Computed values

Q: What does r²SCAN+rVV10 give for Sr2Ca3Ga5Si5 (space group P-6m2)?
A: The volume of the unit cell is 332.4 Å³ and the number of formula units Z is 1.

Task: estimate the r²SCAN result for BeCo$_{6}$P$_{4}$ (space group P$\bar{6}$m2, hexagonal).
Answer: volume of the conventional unit cell 122.0 Å³ and number of formula units Z 1

Q: What does PBE give for NdKTe$_{4}$ (space group P4/nbm, tetragonal)?
A: The volume of the conventional unit cell (Z = 2) is 434.6 Å³.

Q: What does vdW-DF-cx give for SrLaAg2Sn2 (space group P-3m1)?
A: The cell volume V (Z = 1) is 159.9 Å³.

Task: estimate the r²SCAN result for Ra6Bi2O11 (space group P1).
Answer: unit cell volume (19 atoms) 377.0 Å³

Q: What does OFR2 give for RuMoNb$_{2}$ (space group P4/mmm, tetragonal)?
A: The unit-cell volume is 64.00 Å³ and the number of atoms in the cell is 4.

Task: estimate the PET-OMat-S (machine-learned potential) result for Ni$_{12}$Y$_{2}$As$_{7}$ (space group P$\bar{6}$, hexagonal).
Answer: unit cell volume 290.3 Å³ and number of formula units Z 1

Q: What does r²SCAN+rVV10 give for Cu3MoTe4 (space group P-43m)?
A: The unit-cell volume (Z = 1) is 202.2 Å³.

Task: estimate the r²SCAN result for ZnKSb (space group P6$_{3}$/mmc, hexagonal).
Answer: unit cell volume (Z = 2) 187.3 Å³

Q: What does r²SCAN give for Cu$_{2}$Pa$_{3}$Si$_{4}$ (space group C2/m, monoclinic)?
A: The volume of the unit cell is 331.9 Å³ and the number of formula units Z is 2.

Q: What does PET-OMat-S (machine-learned potential) give for CuCo$_{3}$ (space group Cmmm, orthorhombic)?
A: The volume of the unit cell (8 atoms) is 88.71 Å³.

Task: estimate the PBEsol result for alpha-tungsten diphosphide.
Answer: cell volume V 173.3 Å³, number of atoms in the cell 12 and volume per atom 14.44 Å³